Calculated properties

Zn<sub>2</sub>Si<sub>3</sub>O<sub>8</sub> (P4<sub>3</sub>32)
functional: r2SCAN meta-GGA
conventional cell volume (Z = 4): 495.6 Å³

ordered Sn<sub>0.5</sub>Ge<sub>0.25</sub>Si<sub>0.25</sub>O<sub>2</sub> (Cmm2)
functional: MACE-MPA-0 (machine-learned potential)
volume of the unit cell: 254.9 Å³
number of atoms in the cell: 24
volume per atom: 10.62 Å³

3R-niobium(IV) sulfide
functional: PBE+D3(BJ)
unit cell volume (hexagonal axes, Z = 3): 166.3 Å³

strontium indium arsenide (SrIn<sub>4</sub>As<sub>2</sub>) (C2/m)
functional: PET-OMat-S (machine-learned potential)
unit cell volume: 389.7 Å³
number of formula units Z: 2

gold scandium oxide (Au<sub>2</sub>ScO<sub>4</sub>) (C2/c)
functional: r2SCAN meta-GGA
unit-cell volume: 332.4 Å³
number of atoms in the cell: 28

platinum nickel germanide (PtNi<sub>2</sub>Ge<sub>4</sub>) (R-3m)
functional: DFT (PBEsol)
cell volume V (hexagonal axes, Z = 3): 317.9 Å³

YAgIn<sub>6</sub> intermetallic (Cmmm)
functional: r2SCAN meta-GGA
cell volume (16 atoms): 393.6 Å³
volume per atom: 24.60 Å³

sodium iridium selenide (NaIrSe<sub>2</sub>) (R3m)
functional: DFT (PBEsol)
unit cell volume (hexagonal axes, Z = 3): 248.1 Å³
volume per atom: 20.67 Å³